First-principles data

β-Sb2Te3 by PET-OMAD-S+D3(BJ) (machine-learned potential) → unit cell volume 567.1 Å³, number of formula units Z 4
Ca3Mg2RuO3 (space group P4/mmm) by r2SCAN+rVV10 → conventional cell volume 131.9 Å³, number of formula units Z 1
monoclinic CuLi2F5 (space group C2/c, No. 15) by r2SCAN meta-GGA → conventional cell volume 321.3 Å³, number of formula units Z 4
monoclinic Sc16LaBa14KO40 (space group Pm, No. 6) by r2SCAN meta-GGA → volume of the unit cell (Z = 1) 1117 Å³, volume per atom 15.51 Å³
rhombohedral Ga3InBAs5 (space group R3m, No. 160) by r2SCAN meta-GGA → cell volume V (hexagonal axes, Z = 3) 661.8 Å³, volume per atom 22.06 Å³
tetragonal PbSnZnBeSb4 (space group I-4, No. 82) by HSE06 hybrid DFT → volume of the unit cell (Z = 2) 485.1 Å³
orthorhombic PbBa2O4 (space group Pbam, No. 55) by HSE06 hybrid DFT → cell volume (14 atoms) 247.6 Å³
monoclinic ThK2IBr5 (space group Cm, No. 8) by r2SCAN+D3(BJ) → cell volume 744.9 Å³, number of atoms in the cell 18